First-principles data

* HgIn4P4S [R3m, no. 160], O substitutional on P (OP), Wyck. 3a, frac. coords. 0 0 0.05, most defect-favoring growth limit: r2SCAN+rVV10 with HSE06 band edges formation energy with Fermi level at valence band top (charge +1) 1.26 eV, formation energy with Fermi level at valence band top (charge -1) 3.33 eV
* Bi2Ti4O11 [C2/c], F on O's site, site 8f at 0.18 0.26 0.72, in the growth that favours it most: r2SCAN with HSE06 band edges (remark: further charges may be stable) formation energy with Fermi level at valence band top (charge +1) -2.25 eV, formation energy with Fermi level at valence band top (charge 0) 1.29 eV
* Cd3TeS2 [Fdd2], In on Cd's site, site 16b at 0.02 0.08 0.51, in the growth that favours it most: r2SCAN+rVV10 with HSE06 band edges formation energy with Fermi level at valence band top (charge +1) -1.20 eV, formation energy with Fermi level at valence band top (charge 0) 0.45 eV, formation energy with Fermi level at valence band top (charge -1) 2.86 eV
* indium fluoride (InF3) [R-3c, no. 167], Li at an interstitial site (Li_i), Δμ at the growth limit of lowest defect ΔH_f: r2SCAN with HSE06 band edges (remark: further charges may be stable) formation energy with Fermi level at valence band top (charge +1) -5.32 eV
* Cu2HgGeSeS3 [Cm], interstitial H, in the growth that favours it most: r2SCAN with HSE06 band edges formation energy with Fermi level at valence band top (charge +1) 0.84 eV, formation energy with Fermi level at valence band top (charge 0) 1.77 eV, formation energy with Fermi level at valence band top (charge -1) 3.24 eV
* La3GaO6 [Cmc2_1, no. 36], La-on-Ga antisite defect (LaGa), Δμ at the growth limit of lowest defect ΔH_f: r2SCAN with HSE06 band edges formation energy with Fermi level at valence band top (charge 0) 1.45 eV, formation energy with Fermi level at valence band top (charge -1) 6.43 eV, formation energy with Fermi level at valence band top (charge -2) 10.47 eV, formation energy with Fermi level at valence band top (charge -3) 15.41 eV, formation energy with Fermi level at valence band top (charge -4) 19.68 eV
* AgIn3P2Se2 [P-4m2, no. 115], H at an interstitial site (H_i), Δμ at the growth limit of lowest defect ΔH_f: r2SCAN+rVV10 with HSE06 band edges formation energy with Fermi level at valence band top (charge +1) 0.79 eV, formation energy with Fermi level at valence band top (charge 0) 1.72 eV, formation energy with Fermi level at valence band top (charge -1) 2.86 eV
* AgZnInSe3 [Cm, no. 8], Sr substitutional on Ag (SrAg), Δμ at the growth limit of lowest defect ΔH_f: r2SCAN+rVV10 with HSE06 band edges formation energy with Fermi level at valence band top (charge +1) 0.98 eV, formation energy with Fermi level at valence band top (charge 0) 1.92 eV
* In3AlP4 [P-43m, no. 215], In self-interstitial (In_i), Δμ at the growth limit of lowest defect ΔH_f: r2SCAN with HSE06 band edges (remark: further charges may be stable) formation energy with Fermi level at valence band top (charge -1) 6.21 eV, formation energy with Fermi level at valence band top (charge -2) 8.54 eV, formation energy with Fermi level at valence band top (charge -3) 11.05 eV
* α-TiNBr [Pmmn], Br on N's site, in equilibrium with the phases into which the crystal would decompose: r2SCAN+rVV10 with HSE06 band edges (remark: further charges may be stable) formation energy with Fermi level at valence band top (charge 0) 2.43 eV
* Y2TeSe2 [Immm, no. 71], Te self-interstitial (Te_i), Δμ at the growth limit of lowest defect ΔH_f: r2SCAN+rVV10 with HSE06 band edges (remark: further charges may be stable) formation energy with Fermi level at valence band top (charge +4) -0.18 eV, formation energy with Fermi level at valence band top (charge +3) -0.03 eV, formation energy with Fermi level at valence band top (charge +2) 0.20 eV, formation energy with Fermi level at valence band top (charge +1) 0.10 eV, formation energy with Fermi level at valence band top (charge 0) 0.20 eV, formation energy with Fermi level at valence band top (charge -1) 2.04 eV
* Ba4B2ON4 [Cmce], O vacancy, in the growth that favours it most: r2SCAN with HSE06 band edges (remark: further charges may be stable) formation energy with Fermi level at valence band top (charge +2) -4.12 eV, formation energy with Fermi level at valence band top (charge +1) -2.28 eV, formation energy with Fermi level at valence band top (charge 0) 0.94 eV
* Sr2ZnBiP [P2_1/m, no. 11], Li substitutional on Zn (LiZn), Δμ at the growth limit of lowest defect ΔH_f: r2SCAN+rVV10 with HSE06 band edges formation energy with Fermi level at valence band top (charge 0) 0.86 eV, formation energy with Fermi level at valence band top (charge -1) 0.87 eV
* Ag2SiO3 [P212121], As on Si's site, in equilibrium with the phases into which the crystal would decompose: r2SCAN with HSE06 band edges formation energy with Fermi level at valence band top (charge 0) 1.97 eV, formation energy with Fermi level at valence band top (charge -1) 3.96 eV
* Ca4GeN4 [P2_1/c, no. 14], H at an interstitial site (H_i), Δμ at the growth limit of lowest defect ΔH_f: r2SCAN with HSE06 band edges formation energy with Fermi level at valence band top (charge +1) -0.98 eV, formation energy with Fermi level at valence band top (charge 0) 1.19 eV, formation energy with Fermi level at valence band top (charge -1) 2.37 eV
* CaGa2P2 [P6_3/mmc, no. 194], P vacancy (VP), Δμ at the growth limit of lowest defect ΔH_f: r2SCAN with HSE06 band edges formation energy with Fermi level at valence band top (charge -3) 3.54 eV